{"compound": "CuInCr4Te8", "space_group": "F-43m", "method": "r²SCAN+rVV10", "volume of the unit cell [Å³]": 1495, "number of atoms in the cell": 56, "volume per atom [Å³]": 26.70}
{"compound": "SnS2", "space_group": "Fd-3m", "method": "r2SCAN", "volume of the unit cell (Z = 16) [Å³]": 1135}
{"compound": "LiSn", "space_group": "P2/m", "method": "PBE", "volume of the unit cell (Z = 3) [Å³]": 125.3}
{"compound": "Mg7Gd13Co4", "space_group": "R3m", "method": "PBE+U", "volume of the unit cell (hexagonal axes) [Å³]": 1884, "number of formula units Z": 3, "volume per atom [Å³]": 26.16}
{"compound": "Ta3Cu3N", "space_group": "Fd-3m", "method": "r2SCAN", "volume of the unit cell [Å³]": 1482, "number of atoms in the cell": 112}
{"compound": "Sn3SrNb2O9", "space_group": "P-3m1", "method": "PBEsol", "volume of the unit cell (Z = 1) [Å³]": 233.1}
{"compound": "ScIr2Ga2", "space_group": "I4/mmm", "method": "MACE-MPA-0 (machine-learned potential)", "volume of the unit cell (Z = 2) [Å³]": 172.7}
{"compound": "AuIn", "space_group": "P4/mmm", "method": "PBEsol", "volume of the unit cell [Å³]": 39.99, "number of formula units Z": 1}